Simulation summary

KLi4Pd3F12 (space group Im-3); r²SCAN; cell volume V: 442.0 Å³; number of formula units Z: 2
InAlO3 (space group R3); PBE; cell volume V (hexagonal axes): 336.0 Å³; number of formula units Z: 6
Au4PdSn3 (space group Pmm2); r2SCAN+SOC; cell volume V (Z = 1): 172.0 Å³
Gd3MnFeC6 (space group P63/m); PBE+U; cell volume V: 288.6 Å³; number of atoms in the cell: 22
Nb4VB6 (space group Cmmm); PBEsol; cell volume V: 226.1 Å³; number of formula units Z: 2
In3P2Sb (space group Cm); PET-MAD-S 1.6+D3(BJ) (machine-learned potential); cell volume V (Z = 4): 675.6 Å³; volume per atom: 28.15 Å³
Sc2TaNbN4 (space group P3m1); PET-OMat-S (machine-learned potential); cell volume V: 176.1 Å³; number of formula units Z: 2; volume per atom: 11.01 Å³
SrFe2As2 (space group I4/mmm); r2SCAN+rVV10; cell volume V (10 atoms): 196.4 Å³; volume per atom: 19.64 Å³
RbTlHg2Br6 (space group C2/c); r2SCAN+rVV10; cell volume V (40 atoms): 1404 Å³
AgCu2SbTe4 (space group I-42m); r²SCAN; cell volume V (16 atoms): 472.8 Å³
SrCa3Ag8 (space group C2); PBEsol; cell volume V: 548.6 Å³; number of formula units Z: 2; volume per atom: 22.86 Å³
CsCdP3O6 (space group R3); PBEsol; cell volume V (hexagonal axes): 570.7 Å³; number of formula units Z: 3
K3Cu3P2 (space group R-3m); r²SCAN; cell volume V (hexagonal axes, Z = 3): 555.1 Å³
double perovskite Ba2MnWO6 (space group Fm-3m); PET-OMat-S (machine-learned potential) (remark: not the ground state); cell volume V (Z = 4): 579.4 Å³; volume per atom: 14.49 Å³
P4S14 (space group P-1); r²SCAN; cell volume V (Z = 1): 564.3 Å³
LiSrGe2 (space group Pnma); PBE; cell volume V (Z = 4): 373.4 Å³
rubidium tetrafluoromanganate(II) (space group I4/mmm); HISS; cell volume V (14 atoms): 249.3 Å³
InAl5P6 (space group P3m1); GFN1-xTB (tight binding); cell volume V (Z = 1): 268.0 Å³
Sc4SbTe3 (space group Pmm2); r²SCAN; cell volume V: 207.0 Å³; number of atoms in the cell: 8
SrBON (space group R-3c); r²SCAN; cell volume V (hexagonal axes): 923.0 Å³; number of formula units Z: 18
Li3AuS2 (space group R32); HSE06; cell volume V (hexagonal axes): 397.9 Å³; number of formula units Z: 3
TlHgRhI6 (space group P312); PBEsol; cell volume V (9 atoms): 338.0 Å³
Cs4AgBr3 (space group Cmmm); HSE06; cell volume V (Z = 2): 828.2 Å³
WMoSe4 (space group P-6m2); GFN1-xTB (tight binding); cell volume V: 116.1 Å³; number of formula units Z: 1
AuIn2 (space group I4/mcm); MACE-MPA-0 (machine-learned potential); cell volume V: 277.3 Å³; number of atoms in the cell: 12
Nb7Au (space group P4/mmm); GFN1-xTB (tight binding); cell volume V: 143.0 Å³; number of atoms in the cell: 8
full-Heusler TiRu2Sn; PET-OMat-S (machine-learned potential); cell volume V: 249.3 Å³; number of formula units Z: 4
Rb3YCl6 (space group R-3); HSE06; cell volume V (hexagonal axes): 1090 Å³; number of atoms in the cell: 30
barium orthovanadate (space group R-3m); r2SCAN+rVV10; cell volume V (hexagonal axes, Z = 3): 610.4 Å³; volume per atom: 15.65 Å³
Li4MnOBr4 (space group P3m1); r²SCAN; cell volume V: 374.0 Å³; number of atoms in the cell: 20
InSnBr3 (space group R3c); r2SCAN+rVV10; cell volume V (hexagonal axes, Z = 6): 1014 Å³; volume per atom: 33.79 Å³
gupeiite (triiron silicide); SevenNet-0 (machine-learned potential); cell volume V: 176.1 Å³; number of formula units Z: 4